Simulation summary

## ordered SrSb2.5As0.5 (space group Cm)
r²SCAN+D3(BJ) results
formation energy: -0.6 eV/atom